Simulation summary

With r²SCAN, we obtain for K3SrCaY3Mn4O16 in P2_1/m, No. 11 a total magnetic moment of 0.00 μB/formula unit.
With r²SCAN, we obtain for Ru3Al2Si4 in Cmcm, No. 63 a magnetic moment of 0.00 μB per formula unit.
With r²SCAN, we obtain for Fe5Cd in Cmmm, No. 65 (remark: another spin order may be lower) a net moment of 13.21 μB per formula unit.
With r²SCAN, we obtain for GeSiO4 in P-42_1m, No. 113 a net magnetic moment of 0.00 μB/formula unit.
Calculations on palladium aluminate in P2_1/c, No. 14 with r²SCAN yield a net magnetic moment per formula unit of 0.00 μB.
With r²SCAN, we obtain for In4C in Pm-3m a magnetic moment per formula unit of 0.00 μB.
With SOGGA11, we obtain for TiHf2VO8 in C222 (remark: another spin order may be lower) a magnetic moment of 1.00 μB per formula unit.
Calculations on CaPb2Sn in P4/mmm, No. 123 with r²SCAN yield a magnetic moment per formula unit of 0.00 μB.
Calculations on CoPt2Pd in P4/mmm, No. 123 with BEEF-vdW yield a net magnetic moment of 2.94 μB/formula unit.
With r²SCAN, we obtain for ZrMnNi in Imma, No. 74 a net magnetic moment per formula unit of 2.7 μB.
With r²SCAN+rVV10, we obtain for orthorhombic germanium monosulfide a total spin moment of 0.00 μB/formula unit.
Calculations on TcAl4 in Im-3m, No. 229 with r²SCAN yield a net moment of 0.00 μB per formula unit.